DFT results

* Ba2Zn2Ge (space group C2/c, monoclinic), in the unit cell of Ba2Zn2Sn: GGA-PBEsol (remark: doubtful) density of states within about 0.2 eV of the Fermi level 0.672 states/eV per atom
* CuTaS3 (space group P2_1/m, monoclinic): r2SCAN+rVV10 layer ionisation energy 6.01 eV, layer electron affinity 5.64 eV, layer thickness between outermost nuclei 7.36 Å, layer spacing in the crystal 9.75 Å, shortest contact between layers 3.54 Å
* LaZnInSe3 (space group P2_1/m, monoclinic): r2SCAN+rVV10 theoretical least direct gap 1.84 eV
* Sr2Pt4Sn3As (space group P-4m2, tetragonal): r²SCAN interband ε2 (3 eV) 6.2, interband ε2 (5 eV) 7.3
* NbF5 (space group P4/n, tetragonal), pressure: 3 GPa: HSE06+D3 theoretical smallest direct gap 7.126 eV
* C4H12F4O2Se2Sn2 (space group P-1): rVV10 energy of formation -0.7 eV per atom
* BaO4IBr (space group Aea2, orthorhombic): r2SCAN+D3(BJ)-ATM mean electron mass 0.71 electron masses
* ErPS (space group Pnma, orthorhombic): r2SCAN shifted to the HSE06 gap (remark: 4f levels left out) theoretical onset above band gap 0.01 eV, onset of direct absorption at 10 per μm 2.34 eV, direct absorption at 589 nm 6.6 per μm, efficiency of an ideal solar cell 0.5 μm thick by direct absorption 17.9 %